First-principles data

crystal, space group, case, functional, remark, result
TaNbSi, P3m1, -, PET-OMAD-S (machine-learned potential), -, GH 54.26 GPa; isotropic Young's modulus in the Voigt–Reuss–Hill (VRH) scheme 146.8 GPa; C11 230.4 GPa; C12 103.8 GPa; C13 145.0 GPa; C33 275.9 GPa
ZnAl2, P-3m1, "neutral Zn vacancy, 24-atom cell, Zn-rich", GGA-PBE, doubtful: it includes the strain energy of another functional's geometry, formation enthalpy 0.32 eV
Mn₂CrSbO₆, R3, -, r2SCAN+rVV10, -, net spin moment 0.00 μB per atom
Ba3Zn2Cd, P-3m1, -, GGA-PBEsol, -, density 5.457 g/cm^3; avg. NN distance rNN 3.482 Å; cell parameter a 5.732 Å; c 7.008 Å; average nearest-neighbor distance around Cd (CN = 8) 3.525 Å; average nearest-neighbor distance around Zn (CN = 8) 3.500 Å
Dy2Se3, Pnma, -, GGA-PBE, -, density 7.57 g/cm^3; E_hull (compound itself excluded from the hull) 25 meV/atom
LiCoN, Pnma, "double counting: following, kelvin: 600", PBEsol+DMFT at 600 K, -, "spectral weight on magnetic ions normalised to the total at the poorer edge of the DMFT energy gap, assigned 0 if there is no gap or a broad band sets it 0.0 %"
SrZn2Si2, I4/mmm, -, r²SCAN, -, net spin moment 0.00 μB per atom
TiTcRuSb, F-43m, -, r2SCAN+rVV10, -, net spin moment 0.00 μB per atom